Computed values

DFT (r2SCAN) run on orthorhombic LaPdSn2 (Cmcm) finished: magnetization M = 0.00 Bohr magnetons per atom
DFT (r2SCAN) run on AlB2-type B2Zr finished: magnetization M = 0.00 Bohr magnetons per atom
DFT (r2SCAN) run on orthorhombic Al2LaY (Amm2) finished: magnetization M = 0.08 Bohr magnetons per atom
DFT (r2SCAN) run on TiCoIrPt (Pmmm) finished: magnetization M = 0.00 Bohr magnetons per atom
DFT (r2SCAN) run on Ti3VZn2 (P4/mmm) finished: magnetization M = 0.00 Bohr magnetons per atom
DFT (r2SCAN) run on Er2Ni3B6 (Cmmm) (remark: 4f moments left out) finished: magnetization M = 0.05 Bohr magnetons per atom
hybrid DFT (HSE06) run on CoFe3Mn, (010) surface slab, ca. 8 Å thick, in the ordered crystal's own setting finished: magnetization M = 2.83 Bohr magnetons per atom
PBEsol+U run on Ni2VPO7 (Cm), spins up-up-down finished: magnetization M = 0.12 Bohr magnetons per atom
DFT (r2SCAN) run on RbNp(PO4)2 (C2/m) finished: magnetization M = 0.17 Bohr magnetons per atom
TPSS run on Ruddlesden–Popper O7Ru2Sr3 (I4/mmm), ε_biax = -2.4% in the (001) plane finished: magnetization M = 0.28 Bohr magnetons per atom
DFT (r2SCAN) run on hexagonal OZr3 (P6_322) finished: magnetization M = 0.00 Bohr magnetons per atom
DFT (r2SCAN) run on Sc2MgO (R3m) finished: magnetization M = 0.00 Bohr magnetons per atom
DFT (LDA) run on CrCo4Ga3 (P4/mmm), at 8 GPa finished: magnetization M = 0.40 Bohr magnetons per atom; vs measured: CoCr0.25Ga0.75 (alloy) at ambient pressure: saturation moment per atom = 0.35 μB (0 K, quenched, bulk magnetic measurements)
DFT (r2SCAN) run on Li5Zn2N3 (R-3m) finished: magnetization M = 0.00 Bohr magnetons per atom
DFT (r2SCAN) run on tetragonal CuFeRh (P4/nmm) finished: magnetization M = 1.31 Bohr magnetons per atom
r2SCAN+rVV10 run on triclinic C14H8CuF4O5 (P-1) finished: magnetization M = 0.00 Bohr magnetons per atom